First-principles data

orthorhombic Ca3SiO(100) covered by cubic Pd3Sn(110) by r²SCAN+rVV10 (remark: this method failed a lab check: work of separation) -> work of separation (WoS) 2.49 J m⁻²
GdO2 (space group C2/m, No. 12) by HSE -> calculated minimum direct band gap 5.64 eV, theoretical density 7.78 g/cm³, energy above the convex hull of competing phases 8 meV per atom
Na3Sc2PuS6 (space group C2/m, No. 12) by r²SCAN shifted to the HSE06 gap -> n(0) 2.27, high-frequency dielectric constant ε∞ 5.15, 589 nm refractive index 2.41, Δn(λ → ∞) 0.208, Δn at 589 nm 0.293, optical absorption edge at 1 μm⁻¹ (direct transitions only) 2.55 eV
K2ScHCl6 (space group C2/m, No. 12) by HSE -> calculated band gap Eg 5.4 eV
Ag2Zn (space group P-3m1) by r²SCAN -> closest Ag–Zn contact distance 2.69 Å
UMg3Ir4 (space group P4/mmm, No. 123) by r²SCAN -> volume 16 Å3/atom
TaVMoC2 (space group R3m, No. 160), neutral Mo vacancy, 35 atoms/cell by GGA-PBEsol -> N(E) within ~0.4 eV of EF 0.522 states/eV per atom
Sc2Ge2O7 (space group Fd-3m, No. 227) by r²SCAN -> hull distance 0.0 meV per atom, cohesive energy per atom 6.02 eV per atom, theoretical density 5.20 g/cm³
Ca6InO8 (space group Fm-3m, No. 225) by HSE -> calculated spin-resolved band gap (one channel) 5.48 eV
PbGdCuSe3 (space group Cmcm) by r²SCAN+rVV10 -> volume 24 Å3/atom
Ca2PtH4 (space group Pmmn, No. 59) by r²SCAN -> shear modulus 33.1 GPa, tensile modulus 81.2 GPa, Poisson's ratio (μ) 0.23, theoretical density 4.90 g/cm³, bulk modulus under hydrostatic loading 49.1 GPa, A^U 0.38
RaPtAsO6 (space group P312) by r²SCAN -> Curie temperature TC 32 K, mean-field transition temperature TMF 45 K, θCW 45 K, spin wave (SW) bandwidth WSW 52 meV
In6AlSb7 (space group R3m, No. 160), uniaxial strain ε = -1.5% along [1-100] by BEEF-vdW -> calculated band gap Eg 0.0 eV
BiSnF5 (space group Cm, No. 8) by r²SCAN -> effective electron mass in the b direction 0.72 m_e, effective mass of electrons at an angle of 7° to the crystallographic a axis 0.83 m_e, electron effective mass at 7° from the normal to the ab plane 4.2 m_e
HfTaSi (space group P4/nmm, No. 129) by LDA -> formation enthalpy -0.7 eV per atom
rhombohedral Bi2Te3 by Boltzmann equation in r²SCAN+rVV10 -> off-diagonal share of the lattice thermal conductivity at room temperature from r2SCAN Boltzmann transport 5.14 %, anisotropy factor κ_lat(max)/κ_lat(min) at room temperature from the BTE with the r2SCAN meta-GGA 2.99, κ_lat along the lowest-conductivity axis (T = 300 K, BTE, r²SCAN) 0.74 W m⁻¹ K⁻¹, average frequency-normalised phonon linewidth at room temperature (Boltzmann transport, r2SCAN) 2.11 %, average lattice thermal conductivity at room temperature from the Boltzmann transport equation with r2SCAN 1.72 W m⁻¹ K⁻¹ [measured: thermal conductivity 2 W/(m K) (hexagonal layered)]
Li4Ca(BO3)2 (space group Pnnm, No. 58) by G0W0 with the Bethe-Salpeter equation (from r²SCAN) -> calculated optical bandgap at the G0W0/BSE level 7.05 eV, lowest direct exciton energy (G0W0+BSE) 7.05 eV, calculated exciton binding energy Eb accounted for in the optical band gap 1.16 eV
Fe6InSi (space group P4/mmm, No. 123) by GGA-PBEsol -> theoretical density 8.419 g/cm³, average nearest-neighbour interatomic distance 2.443 Å, unit-cell parameter a 3.979 Å, lattice parameter c 5.954 Å, mean bond length between the In site and its 14 nearest neighbours 2.702 Å
Cr2SnC (space group R3m, No. 160) by HSE -> calculated band gap Eg 0.0 eV
CaGa4Se7 (space group Pmn21) by r²SCAN+rVV10 shifted to the HSE06 gap -> n(0) 2.48, high-frequency dielectric constant ε∞ 6.16, 589 nm refractive index 2.65, Δn(λ → ∞) 0.090, Δn at 589 nm 0.107, Abbe no. 11
Ba2Au3SnGe4 (space group P-4m2, No. 115) by r²SCAN -> reflectivity at 450 nm 49 %, reflectivity at 550 nm 57 %, reflectivity at 633 nm 56 %, reflectivity at 650 nm 55 %
amorphous Si61Y39 oxynitride with 50% N by r²SCAN+rVV10 (remark: a learned potential made the glass) -> density (d) 3.906 g/cm³, tensile modulus 135 GPa, average cation coordination 4.88, average distance between bonded atoms 2.031 Å, formation energy per atom -2.34 eV per atom
Ni6GaGe (space group Fm-3m, No. 225) by r²SCAN+SOC -> spin magnetization 0.17 T
NbO-type WN by r²SCAN -> magnetic moment per atom 0.0 μB/atom